| Crystal | Space group | Case | Method | Median free path (heat carriers) [nm] | Median speed (heat carriers) [km/s] | Median lifetime (heat carriers) [ps] |
|---|---|---|---|---|---|---|
| CuHo2O14S2Te2 | P-1 | T = 600 K | r2SCAN | 8.1 | 2.3 | 3.2 |
| stillwellite-type lanthanum borogermanate | P31 | T = 600 K | r2SCAN | 11 | 3.2 | 3.4 |
| AlGeSe3 | P-31m | T = 600 K | r²SCAN+rVV10 | 37 | 2.8 | 9.4 |
| B2In2MgO6 | P-1 | T = 600 K | r2SCAN | 7.5 | 2.4 | 2.9 |
| Ti3P-type SiTa3 | - | T = 300 K | r2SCAN | 57 | 2.1 | 42 |
| RhVO4 (rhodium vanadate) | Cmcm | T = 600 K | r2SCAN | 51 | 3.4 | 15 |
| Pd | Fm-3m | at 600 K | r2SCAN | 4.6 | 2.1 | 1.8 |
| CaAl2Te4 | P4/nbm | at 300 K | r²SCAN+rVV10 | 17 | 1.9 | 8.6 |
| As2MgO6 | P-31m | T = 600 K | r2SCAN | 17 | 4.1 | 3.9 |
| CuGaMg2S4 | I-42m | T = 600 K | r2SCAN | 45 | 2.7 | 13 |
| Cu3TaTeSe2S | Cm | at 300 K | r2SCAN | 79 | 1.8 | 40 |
| NiO13Te6 | R-3 | T = 300 K | r²SCAN+U | 38 | 2.3 | 13 |
| GeMnO6Ti | P42nm | T = 300 K | r²SCAN+U | 58 | 4.6 | 11 |
| Ca2W3O8 | Cm | at 300 K | r²SCAN+U | 70 | 3.0 | 20 |
| Al2P4Sr3 | C2/c | T = 600 K | r2SCAN | 28 | 3.0 | 7.8 |